- monoclinic PdSe₄Sn [C2/m]: r²SCAN+rVV10 calculated VBM–CBM gap 0.1 eV
- tetragonal AlCu₈ [I4/mmm]: optPBE-vdW atomic volume 12 Å^3/atom
- TaBeB [P-6m2]: G0W0 from r²SCAN (remark: a lower bound) hot-hole lifetime at 2 eV (G0W0) 32.9 fs, hole IMFP at 2 eV (G0W0) 16.9 nm
- tetragonal MgScZr₂ [P4mm]: DFT (r2SCAN) ħω_p 2.81 eV, Fermi velocity vF (rms) 2.51 ×10⁵ m/s, ρλ 17.7 ×10⁻¹⁶ Ω m², minimum plasma frequency 1.91 eV, largest principal plasma frequency 3.17 eV, ρλ product along the best axis 13.9 ×10⁻¹⁶ Ω m²
- tetragonal Cu₃Ti₂ [P4/nmm]: DFT (r2SCAN) bulk modulus B 151 GPa
- MoSi₂(110) (I4/mmm)/Pd₃P₂S₈(0001) (P-3m1) interface: r²SCAN+rVV10 shortest nearest-neighbour distance across the interface 2.42 angstrom, interfacial dipole energy -0.78 eV
- tetragonal Ge₂Ru₂Sr [I4/mmm]: DFT (r2SCAN) phonon energy at which the cumulative resistivity at 77 K reaches 50% of its total 12 meV
- V3CP [Pnma]: DFT (r2SCAN) V 3d partial density of states at the Fermi level per eV per V atom 0.98, C 2p partial density of states at the Fermi level per eV per C atom 0.11, P 3p partial density of states at the Fermi level per eV per P atom 0.082